DFT results

Q: What does HSE06 give for PbCd₄Se₅ (space group Imm2)?
A: The maximum distance from Se to its first-shell neighbors is 2.990 angstrom.

Task: estimate the r2SCAN result for Cd4Se3Te (space group Cm) (-1.2% biaxial strain in the (100) plane).
Answer: maximum distance from Se to its first-shell neighbors 2.685 angstrom and out-of-plane strain normal to (100) 1.039 %

Q: What does r2SCAN+D3(BJ) give for C₈H₂₀Cl₄Se₂Sn (space group P2₁/c) (at 2 gigapascals)?
A: The maximum distance from Se to its first-shell neighbors is 1.965 angstrom and the change in cell volume is -10.80 %.